Calculated properties

Task: estimate the vdW-DF2 result for monoclinic zirconium trisulfide (P2₁/m).
Answer: unit-cell volume (Z = 2) 184.3 Å³ and volume per atom 23.04 Å³

Q: What does DFT-PBEsol give for monoclinic In₃GaN₄ (Pm)?
A: The unit cell volume is 115.0 Å³ and the number of formula units Z is 1.

Task: estimate the DFT (r2SCAN) result for monoclinic ZnGa₂O₂ (P2₁/m).
Answer: volume of the unit cell 776.4 Å³ and number of atoms in the cell 60

Task: estimate the SevenNet-l3i5 (machine-learned potential) result for tetragonal Cd₂Y₆Ga₃Si (I4mm).
Answer: unit cell volume (Z = 2) 571.1 Å³

Q: What does PET-OMAD-S (machine-learned potential) give for tetragonal Pb₂CGe (P4̄m2)?
A: The unit-cell volume (Z = 1) is 97.82 Å³ and the volume per atom is 24.45 Å³.

Q: What does r²SCAN+rVV10 give for Mn5GeSi2 (Amm2)?
A: The unit cell volume (32 atoms) is 413.8 Å³.

Q: What does DFT-PBEsol give for orthorhombic Ta₂VMn₂Co (Cmcm)?
A: The volume of the unit cell is 312.6 Å³ and the number of formula units Z is 4.

Task: estimate the MACE-MPA-0+D3(BJ) (machine-learned potential) result for tetragonal BaSrTiSnO₆ (I4̄).
Answer: volume of the conventional unit cell (Z = 2) 262.0 Å³

Q: What does r²SCAN+rVV10 give for tetragonal MgInGaS₄ (P4₁22)?
A: The cell volume is 569.5 Å³ and the number of formula units Z is 4.

Q: What does DFT (r2SCAN) give for skutterudite rhodium triantimonide?
A: The unit cell volume (Z = 8) is 807.4 Å³.

Q: What does hybrid DFT (HSE06) give for trigonal TiZrC (P3m1)?
A: The cell volume is 45.65 Å³ and the number of formula units Z is 1.

Q: What does DFT-PBEsol give for tetragonal Sr₂HfRuO₆ (I4/m)?
A: The unit cell volume is 254.7 Å³ and the number of atoms in the cell is 20.

Q: What does DFT (r2SCAN) give for orthorhombic ordered HfSi₀.₅Ge₀.₅ (Pmc2₁)?
A: The volume of the conventional unit cell is 139.5 Å³ and the number of atoms in the cell is 8.

Task: estimate the WC result for tetragonal AlB₃N₄ (P4̄m2).
Answer: cell volume (Z = 1) 55.36 Å³

Q: What does PET-OMAD-S (machine-learned potential) give for tetragonal NaZn₄As₃ (P4/mmm)?
A: The unit cell volume (Z = 1) is 159.1 Å³.

Task: estimate the MACE-MPA-0 (machine-learned potential) result for Ge (Ia-3).
Answer: volume of the conventional unit cell (16 atoms) 347.3 Å³